Cu3BiSe4 (I-42m) / GGA-PBEsol / unit cell volume 365.5 Å³ / number of atoms in the cell 16
Sc2TiTa2S (P4/nmm) / GGA-PBEsol / unit cell volume (Z = 2) 222.5 Å³
AuCuGa2O4 (P-6m2) / GGA-PBEsol / unit cell volume 91.43 Å³ / number of formula units Z 1
corundum-type In2O3 (R-3c) / r2SCAN meta-GGA / unit cell volume (hexagonal axes, 30 atoms) 382.6 Å³
LiAg2 (P-3m1) / PET-OMat-S (machine-learned potential) / unit cell volume 50.66 Å³ / number of atoms in the cell 3
Zr2NbN3 (P-3m1) / PET-OMat-S (machine-learned potential) / unit cell volume 70.47 Å³ / number of atoms in the cell 6
MgZrPd2 (P63/mmc) / TM / unit cell volume (Z = 2) 141.4 Å³
KMoO3(OH) (P43) / r2SCAN meta-GGA / unit cell volume (Z = 4) 422.0 Å³ / volume per atom 15.07 Å³